First-principles data

Compound	Space group	Case	Functional	Result
Pd₂Zr₂Hf₂AgMg	P4mm	1 + 1 superlattice	PBEsol	formation energy -0.41 eV per atom
Ni₄Co₅MgY₂	R3m	double counting: fixed, bands: pbesol, kelvin: 600	PBEsol+DMFT at 600 K with a fixed double counting	relative DMFT spectral weight of the magnetic ions at the poorer gap edge (taken as 0 for no gap or a gap set by a wide band) 0.00 %